First-principles data

* ScZrInGa (space group P4mm, tetragonal): r2SCAN plasma energy ħω_p 4.03 eV, RMS Fermi velocity 4.22 ×10⁵ m/s, figure of merit ρ0λ 14.5 ×10⁻¹⁶ Ω m², smallest principal plasma frequency 2.86 eV, plasma frequency along the direction where it is highest 4.50 eV, resistivity–mean free path product along the best axis 11.9 ×10⁻¹⁶ Ω m²
* Au5Zn2Al (space group Pbam, orthorhombic): r2SCAN plasma energy ħω_p 7.50 eV, RMS Fermi velocity 12.0 ×10⁵ m/s, figure of merit ρ0λ 10.8 ×10⁻¹⁶ Ω m², smallest principal plasma frequency 7.23 eV, plasma frequency along the direction where it is highest 7.82 eV, resistivity–mean free path product along the best axis 10.1 ×10⁻¹⁶ Ω m²
* Mg4NiIrIn2 (space group P-6m2, hexagonal): r2SCAN plasma energy ħω_p 5.24 eV, RMS Fermi velocity 6.10 ×10⁵ m/s, figure of merit ρ0λ 11.8 ×10⁻¹⁶ Ω m², smallest principal plasma frequency 3.99 eV, plasma frequency along the direction where it is highest 5.76 eV, resistivity–mean free path product along the best axis 10.1 ×10⁻¹⁶ Ω m²
* GeAs (space group R3m): r2SCAN+rVV10 plasma energy ħω_p 0.51 eV, RMS Fermi velocity 3.21 ×10⁵ m/s, figure of merit ρ0λ 646 ×10⁻¹⁶ Ω m², smallest principal plasma frequency 0.41 eV, plasma frequency along the direction where it is highest 0.67 eV, resistivity–mean free path product along the best axis 416 ×10⁻¹⁶ Ω m²
* SrCaMg (space group I4mm): r2SCAN plasma energy ħω_p 4.31 eV, RMS Fermi velocity 4.92 ×10⁵ m/s, figure of merit ρ0λ 14.9 ×10⁻¹⁶ Ω m², smallest principal plasma frequency 4.31 eV, plasma frequency along the direction where it is highest 4.32 eV, resistivity–mean free path product along the best axis 14.5 ×10⁻¹⁶ Ω m²
* Pt3Cd (space group Cmmm, orthorhombic): r2SCAN plasma energy ħω_p 6.37 eV, RMS Fermi velocity 5.55 ×10⁵ m/s, figure of merit ρ0λ 7.28 ×10⁻¹⁶ Ω m², smallest principal plasma frequency 5.48 eV, plasma frequency along the direction where it is highest 7.57 eV, resistivity–mean free path product along the best axis 5.19 ×10⁻¹⁶ Ω m²
* Zr4FeCo3 (space group I4/mmm): r2SCAN plasma energy ħω_p 4.33 eV, RMS Fermi velocity 4.70 ×10⁵ m/s, figure of merit ρ0λ 13.1 ×10⁻¹⁶ Ω m², smallest principal plasma frequency 4.26 eV, plasma frequency along the direction where it is highest 4.49 eV, resistivity–mean free path product along the best axis 12.8 ×10⁻¹⁶ Ω m²
* Y2Fe2CP2 (space group C2/m, monoclinic): r2SCAN plasma energy ħω_p 2.17 eV, RMS Fermi velocity 2.39 ×10⁵ m/s, figure of merit ρ0λ 27.8 ×10⁻¹⁶ Ω m², smallest principal plasma frequency 1.81 eV, plasma frequency along the direction where it is highest 2.66 eV, resistivity–mean free path product along the best axis 20.8 ×10⁻¹⁶ Ω m²